Computed values

With r²SCAN+rVV10, we obtain for AlAtBr6 (P21) a 3p-projected electron count per Al site in the occupied bands of 1.6, a 6p-projected electron count per At site in the occupied bands of 4.1, a mean energy of the filled astatine 6p states measured from the valence band edge of -3.42 eV, a 4p-projected electron count per Br site in the occupied bands of 5.3 and a mean energy of the filled bromine 4p states measured from the valence band edge of -1.93 eV.
With r2SCAN meta-GGA, we obtain for PbPt2Ce2 (P4/mbm) a 6s-projected electron count per Pb site in the occupied bands of 1.6, an occupied Pb 6s band centre relative to E_F of -8.79 eV, a 6p-projected electron count per Pb site in the occupied bands of 2.6 and an occupied Pb 6p band centre relative to E_F of -2.39 eV.
Calculations on C2H6BF4N5 (P-1) with r²SCAN+rVV10 yield a 2p-projected electron count per N site in the occupied bands of 3.6, a mean energy of the filled nitrogen 2p states measured from the valence band edge of -5.83 eV, a 2p-projected electron count per F site in the occupied bands of 5.6 and a mean energy of the filled fluorine 2p states measured from the valence band edge of -5.51 eV.
With r²SCAN+rVV10, we obtain for CdCeBr6 (C2/m) a 5d-projected electron count per Ce site in the occupied bands of 2.0, a 4f-projected electron count per Ce site in the occupied bands of 1.0, a mean energy of the filled cerium 4f states measured from the valence band edge of -0.76 eV, a 4d-projected electron count per Cd site in the occupied bands of 10, a mean energy of the filled cadmium 4d states measured from the valence band edge of -7.22 eV and a 4p-projected electron count per Br site in the occupied bands of 5.3.
With r2SCAN meta-GGA, we obtain for Ag2Pd8Fe (C2/m) a 3d-projected electron count per Fe site in the occupied bands of 6.3, an occupied Fe 3d band centre relative to E_F of -4.14 eV, a 4d-projected electron count per Pd site in the occupied bands of 9.4, an occupied Pd 4d band centre relative to E_F of -2.50 eV, a 4d-projected electron count per Ag site in the occupied bands of 9.8 and an occupied Ag 4d band centre relative to E_F of -4.33 eV.
With r²SCAN+rVV10, we obtain for InTlRb2Cl6 (P21/c) a 4p-projected electron count per Rb site in the occupied bands of 6.0, a mean energy of the filled rubidium 4p states measured from the valence band edge of -9.15 eV, a 6s-projected electron count per Tl site in the occupied bands of 1.9, a mean energy of the filled thallium 6s states measured from the valence band edge of -2.89 eV, a 6p-projected electron count per Tl site in the occupied bands of 0.8 and a 5s-projected electron count per In site in the occupied bands of 0.8.
With r2SCAN meta-GGA, we obtain for TiVWMo3 (P21/m) a 4d-projected electron count per Mo site in the occupied bands of 5.3 and an occupied Mo 4d band centre relative to E_F of -2.31 eV.
With r²SCAN+rVV10, we obtain for anti-Th3P4-type Bi3La4 a 6p-projected electron count per Bi site in the occupied bands of 3.6 and an occupied Bi 6p band centre relative to E_F of -2.54 eV.
With r2SCAN meta-GGA, we obtain for IrHf (P21/m) a 5d-projected electron count per Hf site in the occupied bands of 3.0, an occupied Hf 5d band centre relative to E_F of -3.02 eV, a 5d-projected electron count per Ir site in the occupied bands of 8.0 and an occupied Ir 5d band centre relative to E_F of -3.14 eV.
Calculations on ScY2Cs3S6 (C2/m) with r²SCAN+rVV10 yield a 5p-projected electron count per Cs site in the occupied bands of 5.9, a mean energy of the filled cesium 5p states measured from the valence band edge of -8.13 eV, a 4d-projected electron count per Y site in the occupied bands of 1.7, a 3d-projected electron count per Sc site in the occupied bands of 1.5, a 3p-projected electron count per S site in the occupied bands of 5.0 and a mean energy of the filled sulfur 3p states measured from the valence band edge of -1.48 eV.
Calculations on Pt3Ca2 (Cmce) with r2SCAN meta-GGA yield a 5d-projected electron count per Pt site in the occupied bands of 9.3 and an occupied Pt 5d band centre relative to E_F of -3.14 eV.
With r2SCAN meta-GGA, we obtain for Au2Sc6ON (Fm-3m) a 3d-projected electron count per Sc site in the occupied bands of 1.8, an occupied Sc 3d band centre relative to E_F of -1.89 eV, a 5d-projected electron count per Au site in the occupied bands of 9.5, an occupied Au 5d band centre relative to E_F of -4.50 eV, a 2p-projected electron count per O site in the occupied bands of 5.0 and an occupied O 2p band centre relative to E_F of -6.78 eV.
Calculations on Al5Ni2Sc (I4/mmm) with r2SCAN meta-GGA yield a 3d-projected electron count per Sc site in the occupied bands of 2.2, an occupied Sc 3d band centre relative to E_F of -1.79 eV, a 3d-projected electron count per Ni site in the occupied bands of 8.9, an occupied Ni 3d band centre relative to E_F of -2.40 eV, a 3p-projected electron count per Al site in the occupied bands of 2.3 and an occupied Al 3p band centre relative to E_F of -3.80 eV.
Calculations on Cu3Mn2Sb4 (P63/mmc) with r2SCAN meta-GGA yield a 5p-projected electron count per Sb site in the occupied bands of 3.7 and an occupied Sb 5p band centre relative to E_F of -3.64 eV.
With r2SCAN meta-GGA, we obtain for EuNaO2 (C2/c) a 5d-projected electron count per Eu site in the occupied bands of 1.3, an occupied Eu 5d band centre relative to E_F of -2.94 eV, a 4f-projected electron count per Eu site in the occupied bands of 6.2, an occupied Eu 4f band centre relative to E_F of -1.22 eV, a 2p-projected electron count per O site in the occupied bands of 4.9 and an occupied O 2p band centre relative to E_F of -2.44 eV.
With r2SCAN meta-GGA, we obtain for SmCoGa5 (P4/mmm) a 4p-projected electron count per Ga site in the occupied bands of 2.0 and an occupied Ga 4p band centre relative to E_F of -3.51 eV.